Calculated properties

Q: What does r²SCAN+rVV10 give for F-43m AlSb(110) covered by P63mc CuI(11-20)?
A: The work of separation is 0.40 J/m², the shortest distance across is 2.49 Å and the interface dipole is -0.33 eV.

Q: What does r²SCAN+rVV10 give for Pa-3 MgSe2(110) on Fm-3m HfO2(110)?
A: The work of separation is 1.19 J/m², the shortest distance across is 1.98 Å and the interface dipole is 1.51 eV.

Task: estimate the r²SCAN+rVV10 result for Fddd Ag2SO4(011) on R-3m NaYS2(10-14).
Answer: work of separation 0.950 J/m², shortest distance across 2.23 Å and interface dipole 0.863 eV

Task: estimate the r²SCAN+rVV10 result for R-3m MgCN2(01-12) covered by R-3m Pt3Te4(0001) (remark: this method failed a lab check: work of separation).
Answer: work of separation 0.31 J/m²

Task: estimate the r²SCAN+rVV10 result for P4mm PbTiO3(100) covered by P21/m ZrTe3(001) (remark: this method failed a lab check: work of separation).
Answer: work of separation 0.418 J/m²

Q: What does r²SCAN+rVV10 give for I41/amd BaCu2O2(001) covered by P63/mmc MnAs(10-10) (remark: this method failed a lab check: work of separation)?
A: The work of separation is 0.99 J/m².

Task: estimate the r²SCAN+rVV10 result for Cmcm InI(010) covered by P42/nmc HgI2(001).
Answer: work of separation 0.21 J/m², shortest distance across 3.50 Å and interface dipole 0.05 eV

Task: estimate the r²SCAN+rVV10 result for R-3c GaF3(0001) covered by Fm-3m Pt(111) (remark: this method failed a lab check: work of separation).
Answer: work of separation 0.971 J/m²

Q: What does r²SCAN+rVV10 give for R-3m Ba3Nb2O8(0001) on P63/m Ba4Ta2O9(0001)?
A: The work of separation is 1.18 J/m², the shortest distance across is 2.59 Å and the interface dipole is 0.23 eV.

Task: estimate the r²SCAN+rVV10 result for P6/mmm AlB2(0001) covered by P63/mmc Tl(0001).
Answer: work of separation 1.50 J/m², shortest distance across 2.56 Å and contact potential -2.43 eV

Task: estimate the r²SCAN+rVV10 result for Fd-3m YIr2(100) covered by I4/m Zr5Te4(110), lattice match 2.
Answer: work of separation 2.10 J/m², shortest distance across 2.47 Å and contact potential -1.24 eV

Task: estimate the r²SCAN+rVV10 result for F-43m InAs(110) covered by F-43m BeS(110).
Answer: work of separation 0.27 J/m², shortest distance across 2.38 Å and interface dipole 0.46 eV

Task: estimate the r²SCAN+rVV10 result for Fm-3m Co(111) covered by Im-3m Mo(111).
Answer: work of separation 4.04 J/m², shortest distance across 2.45 Å and contact potential -1.19 eV

Task: estimate the r²SCAN+rVV10 result for F-43m ScNiSb(100) covered by Fm-3m LiBr(100).
Answer: work of separation 0.526 J/m², shortest distance across 2.53 Å and interface dipole -0.611 eV

Task: estimate the r²SCAN+rVV10 result for Pnma SrCO3(100) covered by Pnma Sr2Ge(001).
Answer: work of separation 1.08 J/m², shortest distance across 2.53 Å and interface dipole 0.296 eV

Task: estimate the r²SCAN+rVV10 result for P-3m1 Ge2Sb2Te5(0001) covered by Fm-3m TiN(100) (remark: this method failed a lab check: work of separation).
Answer: work of separation 0.605 J/m²

Task: estimate the r²SCAN+rVV10 result for Im-3m W(110) covered by P63/mmc PtSb(10-11).
Answer: work of separation 3.40 J/m², shortest distance across 2.56 Å and contact potential -0.381 eV

Q: What does r²SCAN+rVV10 give for Fddd Ag2SO4(111) covered by P42/mnm IrO2(110) (remark: this method failed a lab check: work of separation)?
A: The work of separation is 1.09 J/m².

Task: estimate the r²SCAN+rVV10 result for P63/mmc AlTi4N3(0001) on Pnma YScO3(100) (remark: this method failed a lab check: work of separation).
Answer: work of separation 2.40 J/m²

Task: estimate the r²SCAN+rVV10 result for F-43m GaN(110) covered by R-3m Sb(0001) (remark: this method failed a lab check: work of separation).
Answer: work of separation 0.64 J/m²

Q: What does r²SCAN+rVV10 give for P-3m1 Ni2In3(10-10) covered by P4/mmm CoPt(101)?
A: The work of separation is 3.22 J/m², the shortest distance across is 2.46 Å and the contact potential is 0.95 eV.

Task: estimate the r²SCAN+rVV10 result for Fm-3m ThO2(110) on P63/m Si3N4(10-10), fit 2.
Answer: work of separation 2.60 J/m², shortest distance across 1.68 Å and interface dipole -3.93 eV

Q: What does r²SCAN+rVV10 give for Cmcm InI(010) covered by P4/mbm Nb3Si2(100) (remark: this method failed a lab check: work of separation)?
A: The work of separation is 1.75 J/m².

Task: estimate the r²SCAN+rVV10 result for P21/c Ba2TiO4(001) covered by P-3m1 CaCd2P2(10-11).
Answer: work of separation 0.902 J/m², shortest distance across 2.25 Å and interface dipole 1.86 eV